BaSnSi3O9 [P-6c2], Ba migration by the vacancy mechanism, charge: 2, path: the easiest by r2SCAN on a learned potential's paths → migration barrier 1.66 eV
wurtzite AlN [P63mc], migration of the Cl interstitial, singly positive by r2SCAN meta-GGA → migration barrier (in all three dimensions) 1.49 eV
zircon-type HfSiO4, migration of the C interstitial, doubly negative by RPA+ on r2SCAN's orbitals (remark: this method missed its lab check) → migration barrier (along [1 0 0]) 1.10 eV
3C-SiC, migration of the Li interstitial, singly positive by r2SCAN meta-GGA (remark: this method missed its lab check) → migration barrier (in all three dimensions) 2.03 eV
zinc-blende ZnTe, migration of the Cl interstitial, singly positive by r2SCAN meta-GGA (remark: The final single points moved r2SCAN's barrier by -0.15 eV, so it depends on the k-points, or on which electronic state a run finds; this method missed its lab check) → migration barrier (in all three dimensions) 0.57 eV
diamond-cubic C, migration of the Si interstitial, net charge 0, unpaired electrons: 2 by HSE06 hybrid DFT (remark: If the spin changes on the way, to 0 unpaired electrons, the barrier in r2SCAN could be as low as 4.75 eV; If the spin changes on the way, to 0 unpaired electrons, the barrier in HSE06 could be as low as 4.83 eV, or lower if opposite spins part) → migration barrier (in all three dimensions) 6.84 eV
TiO2 [P42/mnm], Y migration by the vacancy mechanism, rutile, on Ti's site, paired with a vacancy of Ti, charge -5 by r2SCAN meta-GGA (remark: The guest and the vacancy have formal charges of one sign, so they may repel, and be kept together only by the definition) → migration barrier (along [0 0 1]) 2.10 eV, top of the highest hop in which the guest moves 1.44 eV, upper bound on the migration barrier (in all three dimensions) 2.26 eV
θ-Al2O3, migration of the Zn interstitial, net charge 0 by RPA+ on r2SCAN's orbitals (remark: this method missed its lab check) → migration barrier (along [0 1 0]) 0.56 eV
tetragonal Cu2InGaS4 [I-4], migration of the Cu interstitial, ion charge: 1, path: the easiest by r2SCAN on a learned potential's paths → migration barrier 0.08 eV
monoclinic HfO2 [P21/c], migration of the Ni interstitial, doubly positive by HSE06 hybrid DFT (remark: At the highest saddle the closed shell isn't the lowest electronic state; If the spin changes on the way, to 2 unpaired electrons, the barrier in r2SCAN could be as low as 3.27 eV; If the spin changes on the way, to 2 unpaired electrons, the barrier in HSE06 could be as low as 3.10 eV) → migration barrier (within the (1 0 0) plane) 3.87 eV
HfZrO4 [Pc], Cr migration by the interstitial mechanism, ordered ferroelectric, charge 0, unpaired electrons: 2 by r2SCAN meta-GGA (remark: If the spin changes on the way, to 4 unpaired electrons, the barrier in r2SCAN could be as low as 1.94 eV; If the spin changes on the way, to 4 unpaired electrons, the barrier in HSE06 could be as low as 1.79 eV) → migration barrier (along [1 0 0]) 2.47 eV, upper bound on the migration barrier (within the (0 1 0) plane) 2.57 eV, upper bound on the migration barrier (in all three dimensions) 3.56 eV
GaAs, Al migration by the interstitial mechanism, zinc-blende, charge +3 by RPA+ on HSE06's orbitals → migration barrier (in all three dimensions) 0.95 eV
monoclinic Hg2CdS3 [Cc], migration of the Cd interstitial, ion charge: 2, path: the easiest by r2SCAN+rVV10 on a learned potential's paths → migration barrier 0.34 eV
tetragonal HoCo2Si2 [I4/mmm], migration of the Co interstitial, path: the easiest by r2SCAN on a learned potential's paths → migration barrier 1.66 eV
hexagonal BN [P63/mmc], migration of the Fe interstitial, net charge 0, unpaired electrons: 2 by r2SCAN meta-GGA → migration barrier (within the (0 0 1) plane) 0.78 eV
Li2O [Fm-3m], Li migration by the vacancy mechanism, charge: 1, path: the easiest by HSE06 on a learned potential's paths → migration barrier 0.27 eV
orthorhombic YF3 [Pnma], migration of the Al interstitial, singly positive by r2SCAN meta-GGA → migration barrier (along [0 1 0]) 0.82 eV, upper bound on the migration barrier (in all three dimensions) 1.03 eV
α-quartz SiO2, migration of the B interstitial, triply positive by RPA+ on r2SCAN's orbitals (remark: this method missed its lab check) → migration barrier (along [0 0 1]) 0.72 eV
bulk 2H-WSe2 [P63/mmc], migration of the C interstitial, net charge 0 by HSE06 hybrid DFT → migration barrier (within the (0 0 1) plane) 1.82 eV
rutile SnO2, migration of the Na interstitial, singly positive by RPA+ on r2SCAN's orbitals (remark: this method missed its lab check) → migration barrier (along [0 0 1]) 0.26 eV
SrTiO3 [I4/mcm], Au migration by the interstitial mechanism, tetragonal, charge +3 by HSE06 hybrid DFT (remark: r2SCAN's barrier changed by -0.31 eV from the smaller supercell to the larger, so it may not be converged in the cell's size) → migration barrier (in all three dimensions) 3.04 eV
cubic antiperovskite Ca3GeO, O vacancy migration, ion charge: -2, path: the easiest by r2SCAN on a learned potential's paths → migration barrier 3.98 eV
zinc-blende ZnS, migration of the Hf interstitial, doubly positive by HSE06 hybrid DFT (remark: this method missed its lab check) → migration barrier (in all three dimensions) 0.72 eV
antiferroelectric PbZrO3, Pb vacancy migration, ion charge: 2, path: the easiest by HSE06 on a learned potential's paths → migration barrier 2.77 eV